Simulation summary

We ran r²SCAN + spin-orbit coupling on magnesium tin silicide (Mg4SnSi) in P4/mmm and found that its valence-band split-off energy is 0.28 eV, its VB spin splitting is 0.00 meV, its VB spin-splitting coefficient α is 0.00 eV Å, its CB spin splitting is 0.00 meV and its conduction-band spin-splitting coefficient α is 0.00 eV Å.

We ran r²SCAN + spin-orbit coupling on potassium sodium fluoride (KNaF2) in R-3m and found that its valence-band split-off energy is 0.062 eV, its VB spin splitting is 0.00 meV, its VB spin-splitting coefficient α is 0.00 eV Å, its CB spin splitting is 0.00 meV and its conduction-band spin-splitting coefficient α is 0.00 eV Å.

When strontium zinc antimonide (Sr2ZnSb2) in Cmc2_1 is calculated with r²SCAN + spin-orbit coupling, the valence-band split-off energy is 0.55 eV, the VB spin splitting is 14 meV, the VB spin-splitting coefficient α is 0.45 eV Å, the CB spin splitting is 0.00 meV and the conduction-band spin-splitting coefficient α is 0.25 eV Å.

We ran r²SCAN + spin-orbit coupling on anti-K2NiF4-type OSb2Sr4 and found that its valence-band split-off energy is 0.55 eV, its VB spin splitting is 0.00 meV, its VB spin-splitting coefficient α is 0.00 eV Å, its CB spin splitting is 0.00 meV and its conduction-band spin-splitting coefficient α is 0.00 eV Å.

We ran r²SCAN + spin-orbit coupling on silver indium selenide (AgIn5Se8) in C2 and found that its valence-band split-off energy is 0.19 eV, its VB spin splitting is 0.00 meV, its VB spin-splitting coefficient α is 0.10 eV Å, its CB spin splitting is 0.00 meV and its conduction-band spin-splitting coefficient α is 0.10 eV Å.

When tantalum rhodium germanide (TaRhGe) in F-43m is calculated with r²SCAN + spin-orbit coupling, the valence-band split-off energy is 0.057 eV, the VB spin splitting is 170 meV, the CB spin splitting is 0.00 meV and the conduction-band spin-splitting coefficient α is 0.07 eV Å.

We ran r²SCAN + spin-orbit coupling on MgZnS2 in Cm and found that its valence-band split-off energy is 0.066 eV, its VB spin splitting is 0.00 meV, its VB spin-splitting coefficient α is 0.07 eV Å and its CB spin splitting is 0.00 meV.

When barium zinc antimonide (Ba2ZnSb2) in Cmc2_1 is calculated with r²SCAN + spin-orbit coupling, the valence-band split-off energy is 0.46 eV, the VB spin splitting is 15 meV, the VB spin-splitting coefficient α is 0.51 eV Å, the CB spin splitting is 12 meV and the conduction-band spin-splitting coefficient α is 0.41 eV Å.